| Compound | Space group | Case | Method | Remark | Average As–O bond length [Å] | Average P–O bond length [Å] |
|---|---|---|---|---|---|---|
| Ag3As0.25P0.75O4 | P-43n | random substitutional alloy | r2SCAN meta-GGA | The cell didn't keep the structure that is given, since the atoms of one kind of site moved 0.28 Å together, so its values are those of a distorted form | 1.70 | 1.55 |